Calculated properties

Q: What does PET-MAD-S 1.6 (machine-learned potential) give for HfSiTe in P4/nmm?
A: The conventional cell volume is 135.7 Å³, the number of atoms in the cell is 6 and the volume per atom is 22.61 Å³.

Q: What does r²SCAN give for cubic perovskite AlBiO3 in Pm-3m?
A: The conventional cell volume (Z = 1) is 53.04 Å³.

Task: estimate the r²SCAN result for orthorhombic YNiGa₄ in Cmcm, #63.
Answer: conventional cell volume (Z = 4) 403.4 Å³

Task: estimate the PET-OMat-S (machine-learned potential) result for KCu4Bi3 in P4/mmm.
Answer: conventional cell volume 189.2 Å³ and number of atoms in the cell 8

Q: What does r²SCAN give for monoclinic In₂AlN₃ in Cm, #8?
A: The conventional cell volume (24 atoms) is 329.5 Å³.

Q: What does SevenNet-l3i5 (machine-learned potential) give for Mg4SSe2Te in C2?
A: The conventional cell volume (48 atoms) is 1322 Å³.

Q: What does r2SCAN+rVV10 give for orthorhombic Ag₂GeTe₃ in Cmc2₁, #36?
A: The conventional cell volume (24 atoms) is 738.5 Å³.

Q: What does MACE-MPA-0+D3(BJ) (machine-learned potential) give for orthorhombic ZnHg₂Te₃ in Cmc2₁, #36?
A: The conventional cell volume (24 atoms) is 787.1 Å³.

Task: estimate the PET-OMAD-S+D3(BJ) (machine-learned potential) result for hexagonal platinum disulphide (PtS₂) in P6₃mc, #186 (remark: doubtful: it relaxed to a cell whose proportions differ from the given one's by over 8%).
Answer: conventional cell volume (Z = 2) 103.5 Å³ and volume per atom 17.25 Å³

Task: estimate the HSE result for Mg2Cd3SeTe4 in R3m.
Answer: conventional cell volume (hexagonal axes, 30 atoms) 999.4 Å³

Task: estimate the HISS result for tetragonal Y₆In₃O₂ in I4/mmm, #139.
Answer: conventional cell volume 541.5 Å³ and number of formula units Z 2

Q: What does PET-OMAD-S (machine-learned potential) give for Cd3MgS2Te2 in R3m?
A: The conventional cell volume (hexagonal axes) is 691.5 Å³ and the number of atoms in the cell is 24.